Formula & Space group & Method & Formation energy [eV/atom] \\
\hline
Cs2GeOS2 & C2/m & r2SCAN+rVV10 & -1.45 \\